alpha-carbon tetrafluoride, scheme: MBD, parts: molecules
functional: HSE06+TS
E_latt (HSE06+TS): 18.8 kJ/mol